Computed values

| compound | space group | method | unit cell volume (Z = 1) [Å³] | volume per atom [Å³] |
|---|---|---|---|---|
| Ba4Rh2AuZn | P-6m2, hexagonal | PET-OMat-S (machine-learned potential) | 310.4 | 38.80 |